Computed values

Task: estimate the r²SCAN result for Al2AsSb (Pmm2).
Answer: unit-cell volume 312.5 Å³ and number of atoms in the cell 12

Task: estimate the GGA-PBEsol result for BaAlGaTe4 (No. 111).
Answer: unit cell volume (14 atoms) 473.6 Å³ and volume per atom 33.83 Å³

Task: estimate the HSE result for NbP2 (No. 191).
Answer: volume of the conventional unit cell 43.35 Å³ and number of atoms in the cell 3

Q: What does r²SCAN give for Ta4CoSi (No. 65)?
A: The unit-cell volume is 753.1 Å³ and the number of atoms in the cell is 48.